compound; symmetry; system; method; Re(ñ) of the film at 248 nm; imaginary part of the film's refractive index at 248 nm
Ag2CdGeTe3Se; Cm, No. 8; gap: G0W0, wavelength: 248, period: 100, width: 30, height: 150; r2SCAN+rVV10 with the gap of G0W0@r2SCAN, with independent particles; 2.42; 1.81
triclinic copper tungstate; -; gap: own, wavelength: 248, period: 100, width: 30, height: 150; r2SCAN, with independent particles; 2.22; 1.30